PET-OMat-S (machine-learned potential) gives tetragonal Zr4VC4 (#87) a shear modulus (Hill average) of 119.4 GPa, a Young's modulus (Hill average) of 291.7 GPa, an elastic constant C11 of 337.7 GPa, an elastic constant C12 of 93.83 GPa, an elastic constant C13 of 81.72 GPa and an elastic constant C33 of 382.0 GPa.
PET-OMAD-S (machine-learned potential) predicts that tetragonal Ta5V3 (#123) has a shear modulus (Hill average) of 28.63 GPa, a Young's modulus (Hill average) of 81.39 GPa, an elastic constant C11 of 227.8 GPa, an elastic constant C12 of 149.0 GPa, an elastic constant C13 of 139.7 GPa and an elastic constant C33 of 237.8 GPa.
EAM (force field) gives cubic ordered W0.125Mo0.875 (#225) (remark: doubtful: the cell is unstable against strain in DFT) a shear modulus (Hill average) of 53.97 GPa, a Young's modulus (Hill average) of 142.8 GPa, an elastic constant C11 of 174.9 GPa, an elastic constant C12 of 114.4 GPa, an elastic constant C44 of 79.47 GPa and a Poisson's ratio (Hill average) of 0.323.
SevenNet-0 (machine-learned potential) gives rhombohedral Cu3S2Se (#160) a shear modulus (Hill average) of 14.03 GPa, a Young's modulus (Hill average) of 39.78 GPa, an elastic constant C11 of 94.75 GPa, an elastic constant C12 of 71.56 GPa, an elastic constant C13 of 69.32 GPa and an elastic constant C33 of 123.3 GPa.
rVV10 gives trigonal SrH2S2 (#164) a shear modulus (Hill average) of 7.77 GPa, a Young's modulus (Hill average) of 20.46 GPa, an elastic constant C11 of 37.30 GPa, an elastic constant C12 of 21.28 GPa and an elastic constant C13 of 10.26 GPa.
PET-OMat-S (machine-learned potential) predicts that tetragonal LaMnCoP2 (#119) has a shear modulus (Hill average) of 61.67 GPa, a Young's modulus (Hill average) of 156.6 GPa, an elastic constant C11 of 239.7 GPa, an elastic constant C12 of 84.42 GPa, an elastic constant C13 of 86.37 GPa and an elastic constant C33 of 109.8 GPa.
MACE-MPA-0 (machine-learned potential) predicts that rhombohedral In2SnSb (#160) has a shear modulus (Hill average) of 8.13 GPa, a Young's modulus (Hill average) of 22.47 GPa, an elastic constant C11 of 38.55 GPa, an elastic constant C12 of 23.40 GPa, an elastic constant C13 of 30.78 GPa and an elastic constant C33 of 47.14 GPa.
PET-OMat-S+D3(BJ) (machine-learned potential) predicts that AgAuS (Ima2) (P1 order with 50% unlike pairs) has a shear modulus (Hill average) of 11.61 GPa, a Young's modulus (Hill average) of 31.23 GPa, a highest zone-centre vibration of the computed cell of 317.8 cm⁻¹, a Poisson's ratio (Hill average) of 0.345, a longitudinal speed of sound in a polycrystal of 2.400 km/s and a transverse speed of sound in a polycrystal of 1.169 km/s.
r2SCAN meta-GGA predicts that rock-salt ScN (#225) has a shear modulus (Hill average) of 168.4 GPa, a Young's modulus (Hill average) of 400.0 GPa, an elastic constant C11 of 419.0 GPa, an elastic constant C12 of 110.3 GPa, an elastic constant C44 of 178.6 GPa and a Poisson's ratio (Hill average) of 0.187.
PET-OMat-S (machine-learned potential) gives WRhNi2 (I4/mmm) a shear modulus (Hill average) of 98.70 GPa, a Young's modulus (Hill average) of 260.9 GPa, an elastic constant C11 of 336.1 GPa, an elastic constant C12 of 232.6 GPa, an elastic constant C13 of 183.5 GPa and an elastic constant C33 of 329.2 GPa.
PET-OMat-S (machine-learned potential) gives Mg3Cu4Sn (I4/mmm) a shear modulus (Hill average) of 29.86 GPa, a Young's modulus (Hill average) of 78.91 GPa, an elastic constant C11 of 132.8 GPa, an elastic constant C12 of 22.72 GPa, an elastic constant C13 of 65.80 GPa and an elastic constant C33 of 88.83 GPa.
MACE-MPA-0 (machine-learned potential) gives trigonal NaSrTlCl6 (#149) a shear modulus (Hill average) of 4.52 GPa, a Young's modulus (Hill average) of 12.28 GPa, an elastic constant C11 of 26.06 GPa, an elastic constant C12 of 13.07 GPa, an elastic constant C13 of 7.92 GPa and an elastic constant C33 of 20.73 GPa.